Simulation summary

DFT (r2SCAN) gives Nd₂Cu₂Cd in #65 a reflectance at 450 nm of 43 %, a reflectance at 550 nm of 53 %, a reflectance at 633 nm of 60 % and a reflectance at 650 nm of 61 %.
hybrid DFT (HSE06) predicts that LiN₃ in #12 has a calculated energy gap of 5.02 eV.
r2SCAN with HSE06 band edges gives Cl on O's site in Sr(NO3)2 in Pa-3 (in equilibrium with the phases into which the crystal would decompose) an E_form at the VBM (q = +1) of 1.11 eV, an E_form at the VBM (q = 0) of 3.35 eV and an E_form at the VBM (q = -1) of 6.36 eV.
PBEsol+DMFT predicts that LuVPO in #51 (+1% (100) biaxial strain) has a maximum long-time d-shell magnetic moment in the paramagnetic phase of 2.823 Bohr magnetons and a max. instantaneous d moment of 3.000 Bohr magnetons.
DFT (r2SCAN) gives Ta₃W₄ in #139 a volume-normalised absorption cross-section of a small spherical particle in water over 400–700 nm of 12 μm²/μm³ and a volume-normalised absorption cross-section of a small spherical particle in water over 700–1350 nm of 4.6 μm²/μm³.
r2SCAN + SOC predicts that conduction-band electrons in Na₂ZnGeO₄ in #7 has a thermopower at 900 K for a doping level of 1e+18 cm⁻³ of -514 uV/K, a thermopower at 900 K for a doping level of 1e+19 cm⁻³ of -318 uV/K and a thermopower at 900 K for a doping level of 1e+20 cm⁻³ of -140 uV/K.
TM predicts that Al₃N₂As in #119 (-1.5% (001) biaxial strain) has a density of states within about 0.2 eV of the Fermi energy of 0.138 states/eV per atom, a ΔE vs. the undeformed cell of 1.215 meV per atom and a half-trace of the in-plane stress tensor (compression negative) of -0.692 GPa.
hybrid DFT (HSE06) predicts that the Ag₂ZnSiO₄ (011) surface in #7 (top layer half a layer of Ag, then Ag and O, from the bulk band edges) has a surface ionization potential (IP) of 6.25 eV.
DFT (LDA) gives Ir3Ge7-type Mo₃Sb₇ (under uniaxial strain of +2% in the [001] direction, other dimensions fixed) a density of states within about 0.4 eV of the Fermi energy of 0.829 states/eV per atom.
hybrid DFT (HSE06) predicts that Mg₅Ni₃O₈ in #166 has an optical permittivity ε_opt of 3.57, a refr. index of 1.89, a refractive index anisotropy (Δn) of 0.013, a below-bandgap Fresnel reflectance of 0.095 and an electronic polarizability volume of 16.3 Å³ per formula unit.
DFT (r2SCAN) gives Zn substituting for Al in Zr3Ta2AlC2 in P3m1 (1 in 4) a density of states within about 0.4 eV of the Fermi energy of 0.613 states/eV per atom.
r2SCAN+rVV10 predicts that NH₄Gd(C₂O₄)₂·H₂O in #13 has a N-projected mean phonon frequency of 591 cm^-1, a H-projected mean phonon frequency of 1710 cm^-1, a Gd-projected mean phonon frequency of 142 cm^-1, a C-projected mean phonon frequency of 968 cm^-1 and an O-projected mean phonon frequency of 498 cm^-1.
DFT (r2SCAN) gives Ca₂NiIr₃Si₄ in #115 a Ni 3d PDOS per atom integrated over occupied states of 8.9, an occupied Ni 3d band centre relative to EF of -2.37 eV, an Ir 5d PDOS per atom integrated over occupied states of 8.3, an occupied Ir 5d band centre relative to EF of -3.56 eV, a Si 3p PDOS per atom integrated over occupied states of 3.0 and an occupied Si 3p band centre relative to EF of -4.20 eV.
DFT (r2SCAN) predicts that BaNiSn₂ in #63 (remark: metallic, and in good metals electrons carry most of the heat) has a B/G of 1.81, a longitudinal wave speed cL of 3.85 km s⁻¹, a shear sound velocity of 2.17 km s⁻¹, an average speed of sound of 2.41 km s⁻¹, a Debye temperature TD of 242 K and a minimum lattice contribution to the thermal conductivity of 0.52 W/(m K).
DFT (r2SCAN) predicts that NbAu₄Zn in #123 has a spectral width of the hyperbolic regime of 0.00 eV and a mean imaginary part of the interband dielectric function from 800 to 2500 nm of 40.
DFT (r2SCAN) predicts that CrPuS₃ in #62 has a Pu atomic magnetic moment μ(Pu) of 4.78 Bohr magnetons.